DFT results

r2SCAN+rVV10 predicts that trigonal tungsten disulphide (No. 164) has a conventional cell volume of 54.26 Å³ and a number of atoms in the cell of 3.

SOGGA predicts that monoclinic PbTl2HgCl4 (No. 12) has a unit cell volume (16 atoms) of 461.7 Å³.

PET-OMAD-S (machine-learned potential) gives orthorhombic Y2Sc3N5 (No. 71) a unit cell volume of 248.3 Å³ and a number of atoms in the cell of 20.

r2SCAN meta-GGA predicts that rhombohedral ScGa3O6 (No. 146) has a unit-cell volume (hexagonal axes, 30 atoms) of 304.1 Å³.

MACE-MPA-0 (machine-learned potential) predicts that orthorhombic PtIr (No. 65) has a cell volume V of 61.78 Å³ and a number of atoms in the cell of 4.

rigid-ion Morse (force field) gives tetragonal zinc metastannate (No. 127) a unit-cell volume (10 atoms) of 119.6 Å³.

r2SCAN meta-GGA gives monoclinic Sc5CO5 (No. 12) a unit-cell volume of 262.5 Å³ and a number of formula units Z of 2.

SevenNet-0 (machine-learned potential) gives Cd3Sb2P4 (P-43m) a unit cell volume of 242.7 Å³ and a number of atoms in the cell of 9.

DFT (PBE) predicts that orthorhombic Th3BaSi4 (No. 59) has a cell volume (16 atoms) of 443.0 Å³.

r2SCAN+rVV10 gives monoclinic Cs6H3Br2Cl (No. 12) a unit cell volume of 913.7 Å³ and a number of formula units Z of 2.

r2SCAN meta-GGA predicts that trigonal Ga2In2MgSr (No. 164) has a conventional cell volume (Z = 1) of 146.3 Å³.

r2SCAN meta-GGA predicts that Cd4HgSeTe4 (Cm) has a cell volume V of 679.3 Å³ and a number of formula units Z of 2.

DFT (PBEsol) gives Mg3Cu3Ag2 (C222) a cell volume V (Z = 2) of 243.5 Å³.

DFT (PBEsol) gives trigonal AgNaCl2 (No. 156) a unit cell volume (12 atoms) of 252.2 Å³ and a volume per atom of 21.02 Å³.

r2SCAN meta-GGA predicts that rhombohedral CuPd2Ni (No. 166) has a unit-cell volume (hexagonal axes) of 159.2 Å³ and a number of formula units Z of 3.

BLYP gives rhombohedral SnCdPb2S4 (No. 160) a conventional cell volume (hexagonal axes, 24 atoms) of 659.7 Å³ and a volume per atom of 27.49 Å³.